{"formula": "monoclinic GaAlO₃", "sg": "C2/m", "xc": "r2SCAN meta-GGA", "vibrational entropy at 50 K [J/(mol K)]": 2.0, "vibrational entropy at 100 K [J/(mol K)]": 11.5, "vibrational entropy at 200 K [J/(mol K)]": 40.0, "vibrational entropy at 298 K [J/(mol K)]": 69.5, "vibrational entropy at 600 K [J/(mol K)]": 139.5, "vibrational entropy at 1000 K [J/(mol K)]": 199.0}